* triclinic (C₂H₆OS)(CH₂Cl₂) in P-1: r2SCAN+rVV10 effective electron mass at 3° to the a direction 1.0 m₀, effective mass of electrons at an angle of 9° to the normal of the ab plane 4.3 m₀, electron effective mass m* along a direction tilted 4° from the reciprocal axis b* 11 m₀
* hexagonal Y₃Pt₂AgIn₃ in P-62m: r2SCAN single-crystal elastic constant C11 163 GPa, single-crystal elastic constant C12 62.5 GPa, single-crystal elastic constant C13 80.7 GPa, single-crystal elastic constant C33 118 GPa, single-crystal elastic constant C44 59.3 GPa
* PbFBr, 2D sheet: evGW0@r2SCAN calculated VBM–CBM gap 5.32 eV
* trigonal ZrTiCr₄ in P-3m1: PBEsol G-modulus 64 GPa, modulus of elasticity 173 GPa
* C30H32N2O8 in P-1: r2SCAN+rVV10 heat of formation -0.24 eV atom⁻¹
* trigonal NiCuBi₂ in P-3m1: r2SCAN N(E_F) with SOC 0.39 per eV per atom
* orthorhombic Y₅As₄S in Immm: r2SCAN single-crystal elastic constant C44 45.6 GPa, single-crystal elastic constant C55 83.3 GPa, single-crystal elastic constant C66 46.4 GPa
* Ir2PtZn8 in Cmmm: r2SCAN average partial charge on iridium by Bader partitioning -1.05 e, average partial charge on platinum by Bader partitioning -1.25 e, average partial charge on zinc by Bader partitioning 0.42 e
* tetragonal NbOCl₃ in P4₂/mnm: r2SCAN+rVV10 number of 4d electrons per niobium atom in filled states 2.8, DOS-weighted average of E − E_VBM over occupied Nb 4d states -2.96 eV, number of 2p electrons per oxygen atom in filled states 4.7, DOS-weighted average of E − E_VBM over occupied O 2p states -2.40 eV, number of 3p electrons per chlorine atom in filled states 5.3, DOS-weighted average of E − E_VBM over occupied Cl 3p states -1.45 eV
* Mg2AlTaO6 in Fm-3m: r2SCAN electron effective mass m* 0.35 m₀
* tetragonal Hf₂Ge in I4/mcm, uniaxially strained by +4.5% along [100]: WC (remark: doubtful) DOS near E_F (about ±0.2 eV) 0.375 states/eV per atom
* orthorhombic SrCuS₂ in Cmcm: PBEsol+DMFT largest long-lived d-shell local moment in the paramagnetic state 0.000 μ_B, maximum equal-time d-shell moment 0.480 μ_B, QP mass enhancement 1.011
* V6FePt in Amm2: r2SCAN + spin-orbit coupling μ_orb of Pt (spins ∥ b) 0.022 μ_B, iron orbital moment m_orb for S ∥ a 0.056 μ_B
* Ti6MnSn2 in P-62m: r2SCAN number of 5p electrons per tin atom in filled states 3.2, barycentre of the filled part of the Sn 5p band referenced to the Fermi energy -3.06 eV
* IrCu in Pm-3m: vdW-DF2 heat of formation 0.27 eV atom⁻¹
* rhombohedral La₂FeSn in R3m: PET-OMat-S (machine-learned potential) (remark: not the ground state) lowest zone-centre optic mode frequency (negative when imaginary) 96.58 1/cm
* tetragonal SrCu₉Al₄ in I4/mcm: r2SCAN PDOS(E_F) of strontium 4d orbitals per eV per atom of Sr 0.61, PDOS(E_F) of copper 3d orbitals per eV per atom of Cu 0.12, PDOS(E_F) of aluminum 3p orbitals per eV per atom of Al 0.67
* monoclinic CuSiF₆·4H₂O in P2₁/c: r2SCAN+U+rVV10 opposite-spin valence band edge below the VBM 0.12 eV, energy of the other spin channel's band edge above the conduction band minimum 2.79 eV
* monoclinic LiMoO₂(PO₄) in P2₁/c: r2SCAN Fröhlich polaron coupling constant for holes 8.17, ⟨ħω_LO⟩ 70 meV
* monoclinic Mg₃CrHf₂N₆ in C2/m: r2SCAN + spin-orbit coupling spin-only magnetisation 0.18 T
* cubic HfW₂O₈ in P2₁3: r2SCAN volume per atom 17.5 Å3/atom
* VIr₃(100) [Pm-3m] on Ba₃TiS₅(001) [I4/mcm]: r2SCAN+rVV10 (remark: this method failed a lab check: work of separation) ideal work of separation 1.66 J/m2
* amorphous Ti₀.₅₅N₀.₁₉Zr₀.₁₄Y₀.₁₂: r2SCAN (remark: a learned potential made the glass; some cells are partly ordered) volumetric mass density 4.98 g/cm3
* orthorhombic Sc₂HfN in Immm, +2.4% (001) biaxial strain, out-of-plane dimension fixed: LDA DOS near E_F (about ±0.2 eV) 0.896 states/eV per atom, ⟨v_F⟩ 2.597 10⁵ m/s
* AgMg2GaTe4 in I-4: r2SCAN+rVV10 magnetic moment per atom 0.00 μB/atom
* wurtzite AlN, aluminum–nitrogen divacancy (V_{Al}–V_{N}): r2SCAN (remark: v_Al can rearrange into a lower defect) binding energy E_b (V_{Al}• + V_{N}•• ⇌ (V_{Al}-V_{N})•••, isolated defects minus complex) 2.17 eV, binding energy E_b (V_{Al}• + V_{N}• ⇌ (V_{Al}-V_{N})••, isolated defects minus complex) 2.83 eV, binding energy E_b (V_{Al}× + V_{N}• ⇌ (V_{Al}-V_{N})•, isolated defects minus complex) 2.47 eV, binding energy E_b (V_{Al}′ + V_{N}• ⇌ (V_{Al}-V_{N})×, isolated defects minus complex) 2.76 eV, binding energy E_b (V_{Al}′′ + V_{N}• ⇌ (V_{Al}-V_{N})′, isolated defects minus complex) 2.98 eV, binding energy E_b (V_{Al}′′′ + V_{N}• ⇌ (V_{Al}-V_{N})′′, isolated defects minus complex) 3.32 eV
* Nb3W2Mo3 in Immm: r2SCAN unscreened Drude ħω_p 7.46 eV, smallest principal Drude plasma energy ħω_p 7.07 eV, lowest plasmon energy ħω_pl 11.78 eV, Q_LSP (−ε′/ε″) at 633 nm 0.14, fraction of incident sunlight absorbed by an opaque specimen 33 %, VLT (10 nm film) 16 %
* monoclinic RhPd₆Ag in C2/m: r2SCAN V_zz(Rh) 1.16 ×10²¹ V/m², EFG asymmetry (Rh) 0.26, V_zz(Ag) -0.68 ×10²¹ V/m², EFG asymmetry (Ag) 0.06
* monoclinic ScInAl₂N₄ in P2/m, under 2 GPa: r2SCAN lowest zone-centre optic mode frequency (negative when imaginary) 159.6 1/cm, lattice thermal conductivity (κ_xx + κ_yy + κ_zz)/3 at 300 K 15.97 W/m·K, average lattice thermal conductivity of the isotopically pure crystal at 300 K 15.98 W/m·K
* KAuTe in P63/mmc: HSE06 calculated band gap in the presence of spin-orbit coupling 0.00 eV
* perovskite YGaO₃ in Pnma, O-site N, 8d (0.2, 0.55, 0.7), at the defect's most favourable chemical potentials: r2SCAN with HSE06 band edges formation energy at the VBM for charge state +3 -1.72 eV, formation energy at the VBM for charge state 0 2.77 eV, formation energy at the VBM for charge state -1 5.16 eV
* strontium hexaaluminate (SrAl₁₂O₁₉): HSE06 calculated minimum direct band gap 6.55 eV [experimental value: band gap 7.6 eV (magnetoplumbite, approximate)]